DFT results

Compound, Symmetry, Theory, Result
C12H17N3O2S, P-1, r²SCAN+rVV10, N 2p orbital occupancy per atom 3.6; band center ε_2p − E_VBM of occupied N states -4.07 eV; S 3p orbital occupancy per atom 3.9; band center ε_3p − E_VBM of occupied S states -2.68 eV
Ba8Ag2Al, Cm, DFT (r2SCAN), Ba 5p orbital occupancy per atom 6.0; occupied Ba 5p band centre relative to EF -14.62 eV; Ag 4d orbital occupancy per atom 9.9; occupied Ag 4d band centre relative to EF -4.84 eV; Al 3p orbital occupancy per atom 3.4; occupied Al 3p band centre relative to EF -0.79 eV
NaPbAcCl6, P42nm, r²SCAN+rVV10, Pb 6s orbital occupancy per atom 2.0; band center ε_6s − E_VBM of occupied Pb states -5.51 eV; Pb 6p orbital occupancy per atom 1.2; Ac 6d orbital occupancy per atom 1.5; Ac 5f orbital occupancy per atom 0.4; band center ε_5f − E_VBM of occupied Ac states -1.34 eV
BiMnNbO5, P-1, r²SCAN+U, Nb 4d orbital occupancy per atom 2.7; band center ε_4d − E_VBM of occupied Nb states -4.51 eV; O 2p orbital occupancy per atom 4.9; band center ε_2p − E_VBM of occupied O states -3.53 eV
Ba2Ag12Sb7, P-3, DFT (r2SCAN), Ba 5p orbital occupancy per atom 6.0; occupied Ba 5p band centre relative to EF -13.89 eV; Ag 4d orbital occupancy per atom 9.8; occupied Ag 4d band centre relative to EF -4.85 eV; Sb 5s orbital occupancy per atom 1.8; occupied Sb 5s band centre relative to EF -9.40 eV
AgIn2Po3At, Cm, r²SCAN+rVV10, Po 6p orbital occupancy per atom 4.3; band center ε_6p − E_VBM of occupied Po states -2.50 eV; At 6p orbital occupancy per atom 5.2; band center ε_6p − E_VBM of occupied At states -2.63 eV
Pt6CuSn, Fm-3m, DFT (r2SCAN), Sn 5p orbital occupancy per atom 2.5; occupied Sn 5p band centre relative to EF -5.47 eV
TaNbRhIr, I-4m2, DFT (r2SCAN), Ta 5d orbital occupancy per atom 3.9; occupied Ta 5d band centre relative to EF -2.71 eV; Nb 4d orbital occupancy per atom 4.2; occupied Nb 4d band centre relative to EF -2.69 eV; Rh 4d orbital occupancy per atom 8.2; occupied Rh 4d band centre relative to EF -3.00 eV
C3H14FGe2InN2O7, P-1, r²SCAN+rVV10, C 2p orbital occupancy per atom 3.0; band center ε_2p − E_VBM of occupied C states -3.79 eV; O 2p orbital occupancy per atom 5.0; band center ε_2p − E_VBM of occupied O states -2.30 eV; F 2p orbital occupancy per atom 5.6; band center ε_2p − E_VBM of occupied F states -3.84 eV
Zr4Nb3, P21/m, DFT (r2SCAN), Zr 4d orbital occupancy per atom 3.1; occupied Zr 4d band centre relative to EF -1.37 eV; Nb 4d orbital occupancy per atom 4.3; occupied Nb 4d band centre relative to EF -1.61 eV
La2PtGa8, P4/mmm, DFT (r2SCAN), Ga 4s orbital occupancy per atom 1.2; occupied Ga 4s band centre relative to EF -6.05 eV; Ga 4p orbital occupancy per atom 1.9; occupied Ga 4p band centre relative to EF -3.28 eV
La5ZnGa2, I4/mcm, DFT (r2SCAN), Ga 4s orbital occupancy per atom 1.1; occupied Ga 4s band centre relative to EF -5.96 eV; Ga 4p orbital occupancy per atom 2.1; occupied Ga 4p band centre relative to EF -1.44 eV
Cs2Tl3Pb, C2/c, DFT (r2SCAN), Cs 5p orbital occupancy per atom 5.9; occupied Cs 5p band centre relative to EF -10.31 eV; Tl 6s orbital occupancy per atom 1.6; occupied Tl 6s band centre relative to EF -5.83 eV; Tl 6p orbital occupancy per atom 1.8; occupied Tl 6p band centre relative to EF -2.17 eV
C7H10Cl2F6N3O4P3, P21, r²SCAN+rVV10, O 2p orbital occupancy per atom 4.6; band center ε_2p − E_VBM of occupied O states -3.78 eV; N 2p orbital occupancy per atom 4.4; band center ε_2p − E_VBM of occupied N states -2.27 eV; Cl 3p orbital occupancy per atom 5.2; band center ε_3p − E_VBM of occupied Cl states -2.33 eV
Zr4TcZn3, P4/mmm, DFT (r2SCAN), Zr 4d orbital occupancy per atom 3.4; occupied Zr 4d band centre relative to EF -1.82 eV; Tc 4d orbital occupancy per atom 6.3; occupied Tc 4d band centre relative to EF -2.01 eV; Zn 3d orbital occupancy per atom 9.9; occupied Zn 3d band centre relative to EF -7.22 eV
Y4IrAl12, Im-3m, DFT (r2SCAN), Y 4d orbital occupancy per atom 2.5; occupied Y 4d band centre relative to EF -2.37 eV; Ir 5d orbital occupancy per atom 8.2; occupied Ir 5d band centre relative to EF -3.22 eV; Al 3p orbital occupancy per atom 2.1; occupied Al 3p band centre relative to EF -3.20 eV
ScIr6Ga5, Cmmm, DFT (r2SCAN), Ga 4p orbital occupancy per atom 2.2; occupied Ga 4p band centre relative to EF -5.47 eV
LaSnS3, Pnma, DFT (r2SCAN), S 3p orbital occupancy per atom 4.6; occupied S 3p band centre relative to EF -3.69 eV
CoPd5Te, P4/mmm, DFT (r2SCAN), Te 5p orbital occupancy per atom 4.0; occupied Te 5p band centre relative to EF -4.96 eV
C10H6AgNO2, P-1, r²SCAN+rVV10, Ag 4d orbital occupancy per atom 9.8; band center ε_4d − E_VBM of occupied Ag states -2.23 eV; C 2p orbital occupancy per atom 2.6; band center ε_2p − E_VBM of occupied C states -5.60 eV; O 2p orbital occupancy per atom 4.7; band center ε_2p − E_VBM of occupied O states -4.02 eV
ScCrO2Br2, Pmm2, r²SCAN+U+rVV10, Br 4p orbital occupancy per atom 5.3; band center ε_4p − E_VBM of occupied Br states -2.12 eV
SrNiGeN, P4/nmm, DFT (r2SCAN), Ni 3d orbital occupancy per atom 8.9; occupied Ni 3d band centre relative to EF -2.14 eV; Ge 4s orbital occupancy per atom 1.4; occupied Ge 4s band centre relative to EF -9.01 eV; Ge 4p orbital occupancy per atom 2.6; occupied Ge 4p band centre relative to EF -3.70 eV
Li4ScUO6, C2, r²SCAN+U, O 2p orbital occupancy per atom 4.9; band center ε_2p − E_VBM of occupied O states -3.18 eV
KTlPdBr4, Pmmm, r²SCAN+rVV10, K 3p orbital occupancy per atom 6.0; band center ε_3p − E_VBM of occupied K states -12.53 eV; Tl 6s orbital occupancy per atom 2.0; band center ε_6s − E_VBM of occupied Tl states -3.46 eV; Tl 6p orbital occupancy per atom 0.8; Pd 4d orbital occupancy per atom 8.9
niobium diselenide, P63/mmc, r²SCAN+rVV10, Nb 4d orbital occupancy per atom 4.1; Se 4p orbital occupancy per atom 4.3; occupied Se 4p band centre relative to EF -3.24 eV
Ni5GaSi, P4/mmm, DFT (r2SCAN), Ni 3d orbital occupancy per atom 8.9; occupied Ni 3d band centre relative to EF -1.78 eV; Ga 4s orbital occupancy per atom 1.3; occupied Ga 4s band centre relative to EF -7.45 eV; Ga 4p orbital occupancy per atom 2.6; occupied Ga 4p band centre relative to EF -3.92 eV
Y6SnSi2, Immm, DFT (r2SCAN), Y 4d orbital occupancy per atom 2.1; occupied Y 4d band centre relative to EF -1.61 eV; Sn 5s orbital occupancy per atom 1.3; occupied Sn 5s band centre relative to EF -7.69 eV; Sn 5p orbital occupancy per atom 3.1; occupied Sn 5p band centre relative to EF -2.36 eV
Ca3PtAl3Ge2, P-62m, DFT (r2SCAN), Pt 5d orbital occupancy per atom 9.1; occupied Pt 5d band centre relative to EF -3.43 eV; Al 3p orbital occupancy per atom 2.4; occupied Al 3p band centre relative to EF -2.98 eV; Ge 4s orbital occupancy per atom 1.5; occupied Ge 4s band centre relative to EF -8.14 eV
C14H9Cu2N5S2, P21, r²SCAN+rVV10, H 1s orbital occupancy per atom 0.6; band center ε_1s − E_VBM of occupied H states -7.24 eV; S 3p orbital occupancy per atom 4.4; band center ε_3p − E_VBM of occupied S states -4.25 eV
CdReO4Br, C2/m, DFT (r2SCAN), Br 4p orbital occupancy per atom 5.6; band center ε_4p − E_VBM of occupied Br states -1.04 eV
Fe2Co3Ni2, C2/m, DFT (r2SCAN), Fe 3d orbital occupancy per atom 6.7; occupied Fe 3d band centre relative to EF -3.16 eV; Co 3d orbital occupancy per atom 7.8; occupied Co 3d band centre relative to EF -2.70 eV; Ni 3d orbital occupancy per atom 8.8; occupied Ni 3d band centre relative to EF -2.38 eV
La2Zn4In3Al, P-4m2, DFT (r2SCAN), In 5s orbital occupancy per atom 1.3; occupied In 5s band centre relative to EF -5.97 eV; In 5p orbital occupancy per atom 2.8; occupied In 5p band centre relative to EF -2.53 eV; Al 3p orbital occupancy per atom 2.5; occupied Al 3p band centre relative to EF -2.88 eV